formula & symmetry & system & functional & bulk modulus [GPa] & lab value \\
\hline
cubic BiO$_{8}$Pd$_{6}$ & Fm$\bar{3}$m & - & r2SCAN & 155 & - \\
tetragonal lithium metathioborate & I$\bar{4}$2d & - & PBEsol & 73 & - \\
hexagonal close-packed lithium & - & - & PBEsol & 14 & Li (Im-3m): bulk modulus 11.5 GPa (compressibility) \\
tetragonal AlCo$_{2}$Fe$_{2}$ & I4/mmm & - & r2SCAN & 190 & - \\
orthorhombic bismuth oxysulfide & Pnnm & - & r2SCAN & 57 & - \\
tetragonal CuPPt$_{5}$ & P4/mmm & in the Pt$_{5}$AgP lattice & r2SCAN & 185 & - \\
monoclinic Ba$_{2}$CuO$_{6}$W & C2/m & - & r2SCAN & 109 & - \\
trigonal Bi$_{4}$Pt$_{3}$Te$_{2}$ & P31m & - & r2SCAN+rVV10 & 53 & - \\
cubic GaMgNiRh & F$\bar{4}$3m & - & r2SCAN & 156 & - \\
Ca4Ir6O19 & I23 & - & r2SCAN & 93 & - \\
orthorhombic BaP$_{4}$Te$_{2}$ & Pnma & - & r2SCAN+rVV10 & 35 & - \\
orthorhombic Hg$_{3}$Se$_{3}$TeZn & Pmm2 & - & Stillinger-Weber (force field) & 53 & - \\
orthorhombic FeMnPdPt & Imm2 & - & MACE-MPA-0 (machine-learned potential) & 159 & - \\
rhombohedral ordered CrBr$_{1.5}$Cl$_{1.5}$ & R32 & - & r2SCAN+U & 31 & - \\
hexagonal Ga$_{3}$PdPtRhSc$_{3}$ & P$\bar{6}$ & - & r2SCAN & 125 & - \\
rhombohedral S$_{2}$Sb$_{2}$Se & R$\bar{3}$m & - & PET-MAD-S 1.6+D3(BJ) (machine-learned potential) & 36 & - \\